Computed values

1. benitoite-type barium zirconium trisilicate: r2SCAN meta-GGA cell volume V 401.0 Å³, number of formula units Z 2
2. AuInClBr (space group Amm2, no. 38): rev-vdW-DF2 unit cell volume 200.0 Å³, number of atoms in the cell 8
3. Cs2AgRhCl6 (space group Fm-3m): PBEsol0 unit cell volume 1013 Å³, number of atoms in the cell 40
4. Cd₃ZnHgSe₄Te (space group Cm, no. 8): Stillinger-Weber (force field) volume of the conventional unit cell 558.5 Å³, number of atoms in the cell 20
5. Mg₈Sn (space group Cmcm, no. 63): r2SCAN meta-GGA volume of the unit cell (Z = 4) 812.9 Å³
6. AuThN (space group R-3m, no. 166): r2SCAN+rVV10 volume of the unit cell (hexagonal axes) 371.2 Å³, number of formula units Z 6, volume per atom 20.62 Å³
7. BaRuAs (space group P4/nmm, no. 129): r2SCAN meta-GGA conventional cell volume 174.9 Å³, number of atoms in the cell 6
8. luzonite-type Ga₃AlAs₄: r2SCAN meta-GGA volume of the unit cell 182.0 Å³, number of formula units Z 1, volume per atom 22.75 Å³
9. Al₄Si₂C₅ (space group P2₁/c, no. 14): r2SCAN meta-GGA volume of the unit cell 484.0 Å³, number of formula units Z 4, volume per atom 11.00 Å³
10. purpurite (manganese(III) orthophosphate): r2SCAN+U unit-cell volume 276.7 Å³, number of formula units Z 4
11. FrSnTe₃ (space group P-1, no. 2): HSE06 hybrid DFT conventional cell volume (Z = 2) 468.0 Å³, volume per atom 46.80 Å³
12. LuYO₃ (space group P6₃cm, no. 185): r2SCAN meta-GGA conventional cell volume 432.6 Å³, number of formula units Z 6
13. Mg₂Ir₃Zn₃ (space group Amm2, no. 38): r2SCAN meta-GGA unit cell volume 237.7 Å³, number of atoms in the cell 16
14. Cd₂Zn₂SnGeO₈ (space group Pmm2, no. 25): DFT (PBEsol) cell volume V (14 atoms) 173.9 Å³
15. Ti₄C₂AsSe (space group P-6m2, no. 187): r2SCAN meta-GGA volume of the conventional unit cell 106.7 Å³, number of formula units Z 1
16. ZrPd₂Cd (space group Fm-3m, no. 225): MS2 cell volume V 277.8 Å³, number of formula units Z 4